| Compound | Symmetry | Theory | Result |
|---|---|---|---|
| tetragonal TaNbRu6 | P4/mmm | DFT-PBEsol | volume of the unit cell 114.4 Å³; number of formula units Z 1 |
| tetragonal K2Ce(PO4)2 | I41/amd | DFT (r2SCAN) | volume of the unit cell 834.1 Å³; number of formula units Z 4; volume per atom 16.04 Å³ |